r²SCAN with HSE06 band edges run on Sr3Sc2O6 in I4/mmm, interstitial H, in the growth that favours it most finished: formation energy with Fermi level in mid gap = 0.82 eV
r²SCAN with HSE06 band edges run on Ga₅As₃S₃ in Pmm2, point defect S_As, 1c position, (x, y, z) = (0.5, 0, 0.26), growth chemical potentials minimizing the defect's E_form finished: formation energy with Fermi level in mid gap = 0.52 eV
r²SCAN with HSE06 band edges run on Ga₈SbAs₇ in F4̄3m, point defect As_Ga, Wyckoff position 16e (0.13, 0.13, 0.13), at the chemical potential limit most favorable to the defect (remark: further charges may be stable) finished: formation energy with Fermi level in mid gap = 1.95 eV
r²SCAN with HSE06 band edges run on zinc-blende aluminum phosphide in F4̄3m, point defect Co_Al, optimal growth conditions for forming the defect finished: formation energy with Fermi level in mid gap = 1.78 eV
r²SCAN+rVV10 with HSE06 band edges run on wurtzite zinc telluride in P6₃mc, point defect Cu_Zn, optimal growth conditions for forming the defect finished: formation energy with Fermi level in mid gap = -0.29 eV
r²SCAN+rVV10 with HSE06 band edges run on Mg2TeSe in P3m1, Al on Mg's site, site 1b at 1/3 2/3 0.46, in the growth that favours it most finished: formation energy with Fermi level in mid gap = -0.23 eV
r²SCAN with HSE06 band edges run on Ag₂HgSiS₄ in Pmn2₁, point defect F_S, 2a position (0, 0.39, 0.87), optimal growth conditions for forming this defect finished: formation energy with Fermi level in mid gap = 0.69 eV
r²SCAN+rVV10 with HSE06 band edges run on BaS₂ (barium disulfide) in C2/c, point defect P_S, optimal growth conditions for forming the defect finished: formation energy with Fermi level in mid gap = 3.25 eV
r²SCAN with HSE06 band edges run on 8H-silicon carbide, point defect Ti_Si, 2b position, (x, y, z) = (1/3, 2/3, 0.38), growth chemical potentials giving the defect its lowest E_form finished: formation energy with Fermi level in mid gap = 2.34 eV
r²SCAN+rVV10 with HSE06 band edges run on SrCa₂BiN in P4/mmm, point defect V_Sr, optimal growth conditions for forming the defect (remark: further charges may be stable) finished: formation energy with Fermi level in mid gap = 2.18 eV
r²SCAN with HSE06 band edges run on BaMgAsF in P4/nmm, point defect V_Ba, optimal growth conditions for forming the defect (remark: further charges may be stable) finished: formation energy with Fermi level in mid gap = 2.30 eV
r²SCAN+rVV10 with HSE06 band edges run on Rb₂Se₂ in P6̄2m, point defect S_Se, Wyckoff position 2e (0, 0, 0.3), at the chemical potential limit most favorable to the defect finished: formation energy with Fermi level in mid gap = 0.08 eV
r²SCAN with HSE06 band edges run on SrSnTeO₆ in P312, point defect V_Sn, optimal growth conditions for forming the defect finished: formation energy with Fermi level in mid gap = 6.95 eV
r²SCAN with HSE06 band edges run on FeAs₄ in C222₁, point defect S_As, 8c position, (x, y, z) = (0.22, 0.48, 0.7), growth chemical potentials minimizing the defect's E_form finished: formation energy with Fermi level in mid gap = 0.89 eV
r²SCAN+rVV10 with HSE06 band edges run on C12H10CdN2O8 in P2/c, F on O's site, site 4g at 0.04 0.2 0.61, in equilibrium with the phases into which the crystal would decompose (remark: further charges may be stable) finished: formation energy with Fermi level in mid gap = 0.75 eV
r²SCAN+rVV10 with HSE06 band edges run on BaHgSe2 in Pmc21, N on Se's site, site 2b at 0.5 0.02 0.28, in the growth that favours it most finished: formation energy with Fermi level in mid gap = 4.39 eV
r²SCAN+rVV10 with HSE06 band edges run on Hg3Se2Cl2 in I213, Se on Hg's site, in the growth that favours it most (remark: further charges may be stable) finished: formation energy with Fermi level in mid gap = 1.44 eV
r²SCAN+rVV10 with HSE06 band edges run on Cs₂CdSn₃Se₈ in P2₁2₁2₁, point defect Pr_Cd, optimal growth conditions for forming the defect (remark: further charges may be stable) finished: formation energy with Fermi level in mid gap = 1.15 eV
r²SCAN with HSE06 band edges run on Na₂PdO₂ in Immm, point defect N_O, optimal growth conditions for forming the defect finished: formation energy with Fermi level in mid gap = 2.30 eV
r²SCAN with HSE06 band edges run on orthorhombic Ca₃AsN, point defect V_N, optimal growth conditions for forming the defect (remark: further charges may be stable) finished: formation energy with Fermi level in mid gap = 0.09 eV
r²SCAN+rVV10 with HSE06 band edges run on Hf₃ZrS₈ in R3̄m, point defect V_S, 18h site at (0.17, 0.83, 0.09), under the most favorable growth conditions for the defect (remark: further charges may be stable) finished: formation energy with Fermi level in mid gap = 1.18 eV
r²SCAN with HSE06 band edges run on GaAlN₂ in Pmc2₁, point defect Hᵢ, optimal growth conditions for forming the defect finished: formation energy with Fermi level in mid gap = 2.13 eV
r²SCAN with HSE06 band edges run on KZn₄P₃ in R3̄m, point defect Znᵢ, optimal growth conditions for forming the defect (remark: further charges may be stable) finished: formation energy with Fermi level in mid gap = 1.85 eV
r²SCAN+rVV10 with HSE06 band edges run on orthorhombic inverse perovskite Sr₃SiO, point defect Cl_O, optimal growth conditions for forming the defect (remark: further charges may be stable) finished: formation energy with Fermi level in mid gap = 1.42 eV
r²SCAN+rVV10 with HSE06 band edges run on CaMg₂Bi₂ in P3̄m1, point defect Caᵢ, optimal growth conditions for forming the defect (remark: further charges may be stable) finished: formation energy with Fermi level in mid gap = 1.26 eV
r²SCAN with HSE06 band edges run on Ca3Ti2O7 in Cmc21, F on O's site, site 8b at 0.2 0.19 0.52, in the growth that favours it most finished: formation energy with Fermi level in mid gap = -1.77 eV
r²SCAN with HSE06 band edges run on diamond-cubic Ge in Fd-3m, interstitial Ta, in the growth that favours it most finished: formation energy with Fermi level in mid gap = 4.83 eV
r²SCAN with HSE06 band edges run on matlockite-type neodymium oxychloride, point defect Se_Cl, optimal growth conditions for forming the defect finished: formation energy with Fermi level in mid gap = 0.38 eV
r²SCAN with HSE06 band edges run on BaAgScS₃ in Pnma, point defect Ba_Sc, optimal growth conditions for forming the defect (remark: further charges may be stable) finished: formation energy with Fermi level in mid gap = 1.42 eV
r²SCAN+rVV10 with HSE06 band edges run on BaTb₂S₄ in Pnma, point defect K_Ba, optimal growth conditions for forming the defect (remark: further charges may be stable) finished: formation energy with Fermi level in mid gap = 0.08 eV
r²SCAN with HSE06 band edges run on Na2Ga2GeO6 in C2/m, Na vacancy, in the growth that favours it most (remark: further charges may be stable) finished: formation energy with Fermi level in mid gap = 0.55 eV
r²SCAN with HSE06 band edges run on 2H delafossite silver aluminate, point defect Alᵢ, chemical potentials set by the host's decomposition products (remark: further charges may be stable) finished: formation energy with Fermi level in mid gap = 8.02 eV